Calculated properties

[r²SCAN] EuPtSbO6 in P-31c: μ_0M_s = 0.59 T
[r2SCAN+U] spinel Cu3Mn3O8: μ_0M_s = 0.65 T
[r²SCAN] MnPt12Zn3 in P4/mmm: μ_0M_s = 0.21 T, spin polarisation P(EF) = 4 %
[r²SCAN] Sc6Ga2Sn in Immm: μ_0M_s = 0.10 T, spin polarisation P(EF) = 53 %